[vdW-DF2] elemental bromine (No. 139): unit-cell volume = 65.12 Å³, number of atoms in the cell = 2, volume per atom = 32.56 Å³
[PBE+D3(BJ)] TaSn₂S₄Se₂ (No. 156): unit-cell volume = 198.9 Å³, number of formula units Z = 1
[HSE06 hybrid DFT] Sn₆S₃Te₂Se (No. 8): unit-cell volume = 689.3 Å³, number of formula units Z = 2
[r2SCAN meta-GGA] Cd₃₁CmPTe₂₃S₈ (No. 8): unit-cell volume (128 atoms) = 4146 Å³
[r2SCAN meta-GGA] TiPN₃ (No. 38): unit-cell volume = 127.4 Å³, number of formula units Z = 2, volume per atom = 12.74 Å³
[r2SCAN meta-GGA] tin(IV) oxide (No. 12): unit-cell volume = 229.8 Å³, number of atoms in the cell = 18
[r2SCAN meta-GGA] ScZr₃CON₂ (No. 123): unit-cell volume (8 atoms) = 96.72 Å³
[AM05] Pb4Sn2SeSTe4 (C2): unit-cell volume = 737.0 Å³, number of atoms in the cell = 24
[r2SCAN meta-GGA] Hf9W4B (P63/mmc): unit-cell volume (Z = 2) = 539.8 Å³
[r2SCAN meta-GGA] YFeGe₃ (No. 65): unit-cell volume (20 atoms) = 372.0 Å³
[DFT (PBEsol)] MgCd4S2Te3 (R3m): unit-cell volume (hexagonal axes, 30 atoms) = 896.5 Å³
[DFT (PBEsol)] Al₃GaGe₂O₁₀ (No. 34): unit-cell volume = 372.2 Å³, number of formula units Z = 2